DFT results

Co4AlGa2Ge (space group Pmmm)
functional: r2SCAN meta-GGA
E$_{form}$: -0.23 eV/atom